Calculated properties

I-4 Ni3P(101) on Pmmn Cu3Al(100) by r²SCAN+rVV10 -> ideal work of separation (W_sep) 3.27 J m⁻², minimum interfacial distance 2.26 Å, CPD 0.0866 eV
NdHg (111)/niobium pentoxide (100) interface by r²SCAN+rVV10 (remark: this method failed a lab check: work of separation) -> ideal work of separation (W_sep) 1.96 J m⁻²
InGaP2 (100) [zincblende (110)]/silver cobalt oxide (10-10) interface by r²SCAN+rVV10 -> ideal work of separation (W_sep) 1.10 J m⁻², minimum interfacial distance 1.93 Å, interfacial dipole 0.06 eV
bcc tungsten (110)/Sr2PdO3 (001) interface, coincidence cell 2 by r²SCAN+rVV10 (remark: this method failed a lab check: work of separation) -> ideal work of separation (W_sep) 1.81 J m⁻²
Sr2Ru3O10 (100)/aluminum arsenide (110) interface by r²SCAN+rVV10 (remark: this method failed a lab check: work of separation) -> ideal work of separation (W_sep) 2.00 J m⁻²
P63/mmc Mg(0001) on Fm-3m ZrO2(111) by r²SCAN+rVV10 (remark: this method failed a lab check: work of separation) -> ideal work of separation (W_sep) 0.606 J m⁻²
Ca3VN3 (100)/tetragonal hafnium oxide (001) interface by r²SCAN+rVV10 -> ideal work of separation (W_sep) 1.61 J m⁻², minimum interfacial distance 2.03 Å, interfacial dipole -2.09 eV
Fd-3m NdMg2(100) on I-42d CdGeAs2(101) by r²SCAN+rVV10 (remark: this method failed a lab check: work of separation) -> ideal work of separation (W_sep) 2.28 J m⁻²
Ga2AsP (100) [zincblende (110)]/La2GeI2 (0001) interface by r²SCAN+rVV10 -> ideal work of separation (W_sep) 0.22 J m⁻², minimum interfacial distance 3.66 Å, interfacial dipole 0.25 eV
lead zirconate (100)/iridium triphosphide (110) interface by r²SCAN+rVV10 -> ideal work of separation (W_sep) 0.843 J m⁻², minimum interfacial distance 1.98 Å, interfacial dipole -0.849 eV
Fd-3m MgAl2O4(110) on Fd-3m ZnGa2O4(110) by r²SCAN+rVV10 -> ideal work of separation (W_sep) 4.19 J m⁻², minimum interfacial distance 1.92 Å, interfacial dipole -0.888 eV
Co(0001) on HfSiO4(101) (zircon structure) by r²SCAN+rVV10 (remark: this method failed a lab check: a work of adhesion's change between two substrates) -> separation work 1.39 J m⁻², work of adhesion (lesser of the work of separation and twice the metal surface energy) 1.39 J m⁻², Young's contact angle 117 degrees